Simulation summary

At the DFT-PBEsol level, Ag5Au2 in I4/mmm shows a cell volume V (14 atoms) of 234.3 Å³.
According to DFT (r2SCAN), Zr₂CuGa₂ in C2/m has a cell volume V of 350.0 Å³ and a number of atoms in the cell of 20.
According to rev-vdW-DF2, 1T-PtSe₂ in P-3m1 has a cell volume V of 61.73 Å³ and a number of formula units Z of 1.
According to DFT (r2SCAN), La₂Pd₅Cu₂In in P4/mbm has a cell volume V of 365.4 Å³ and a number of atoms in the cell of 20.
According to DFT (r2SCAN), In5NP2As2 in R3m has a cell volume V (hexagonal axes, Z = 3) of 740.0 Å³.
At the MACE-MPA-0 (machine-learned potential) level, ScAlO₃ in R3c shows a cell volume V (hexagonal axes, Z = 6) of 300.6 Å³.
According to DFT (r2SCAN), LaSiF₇ in P2₁/m has a cell volume V (18 atoms) of 241.2 Å³ and a volume per atom of 13.40 Å³.
At the r²SCAN+rVV10 level, Zn₂GeSiP₄ in I-4 shows a cell volume V of 307.7 Å³, a number of formula units Z of 2 and a volume per atom of 19.23 Å³.